First-principles data

tetragonal Al₅Rh (I4/mcm, tetragonal) by r2SCAN+SOC -> unit cell volume (24 atoms) 394.4 Å³, volume per atom 16.43 Å³
tetragonal Ba₂O₉SrTi₃ (P4mm, tetragonal) by PET-OMat-S+D3(BJ) (machine-learned potential) -> unit cell volume (Z = 1) 190.9 Å³, volume per atom 12.72 Å³
wurtzite MgS (P63mc) by r²SCAN -> conventional cell volume 90.72 Å³, number of formula units Z 2
hexagonal CuNaSe₂Sn (P6₃mc, hexagonal) by HSE -> volume of the unit cell (10 atoms) 235.9 Å³, volume per atom 23.59 Å³
tetragonal Co₂MnTi (P4/mmm, tetragonal) by r²SCAN -> conventional cell volume (Z = 1) 49.92 Å³
orthorhombic CrSn₄Ti₂ (Cccm, orthorhombic) by r²SCAN -> cell volume V 580.4 Å³, number of atoms in the cell 28
hexagonal CdFHTe (P6cc, hexagonal) by r²SCAN -> unit cell volume 1092 Å³, number of atoms in the cell 48
tetragonal BaInSr₂ (P4mm, tetragonal) by GGA-PBEsol -> cell volume (Z = 1) 176.4 Å³, volume per atom 44.11 Å³
LaAgN (P4/nmm) by PET-MAD-S 1.6 (machine-learned potential) -> cell volume V 110.7 Å³, number of atoms in the cell 6
tetragonal AgAu₂TaTe₄ (P4̄2m, tetragonal) by r2SCAN+rVV10 -> conventional cell volume (Z = 1) 245.5 Å³
hexagonal RuSiZr (P6̄2m, hexagonal) by r²SCAN -> unit cell volume (9 atoms) 142.7 Å³
tetragonal AuCd₄Rh (P4/mmm, tetragonal) by GGA-PBEsol -> unit cell volume 128.8 Å³, number of atoms in the cell 6, volume per atom 21.47 Å³
orthorhombic La₂PdPt (Pmc2₁, orthorhombic) by GGA-PBEsol -> volume of the unit cell 194.7 Å³, number of formula units Z 2
tetragonal Au₂NbV (P4/mmm, tetragonal) by PET-OMat-S (machine-learned potential) -> unit cell volume 66.81 Å³, number of formula units Z 1, volume per atom 16.70 Å³
cubic Al₂CoCu (Fm3̄m, cubic) by r²SCAN -> unit cell volume 192.8 Å³, number of formula units Z 4
TiCr4Mo2 (R-3m) by SG4 -> cell volume V (hexagonal axes, 21 atoms) 273.1 Å³, volume per atom 13.00 Å³
tetragonal Ga₂LaRu₂ (I4/mmm, tetragonal) by r²SCAN -> unit-cell volume (10 atoms) 188.2 Å³
cubic Ga₆RuY₂ (Fm3̄m, cubic) by rev-vdW-DF2 -> volume of the conventional unit cell 666.7 Å³, number of atoms in the cell 36
W4ReMo3Sn4 (Amm2) by r²SCAN -> volume of the unit cell 445.1 Å³, number of formula units Z 2
wurtzite CSn by PET-OMat-S (machine-learned potential) -> unit-cell volume (4 atoms) 65.55 Å³
trigonal BInN₂ (P3m1, trigonal) by PET-OMAD-S (machine-learned potential) -> unit-cell volume (Z = 1) 41.86 Å³
diamond cubic Si by WC -> unit cell volume 163.5 Å³, number of atoms in the cell 8, volume per atom 20.44 Å³
tetragonal CoGaRuZr (P4₂/mmc, tetragonal) by MACE-MPA-0 (machine-learned potential) -> volume of the conventional unit cell 118.7 Å³, number of formula units Z 2
orthorhombic AgPt (Pmmn, orthorhombic) by r²SCAN -> unit cell volume (Z = 2) 64.80 Å³, volume per atom 16.20 Å³